First-principles data

CsRbAgSb [No. 40] by r²SCAN+rVV10 => first-neighbor distance r(Ag–Sb) 2.69 Å, first-neighbor distance r(Cs–Rb) 3.79 Å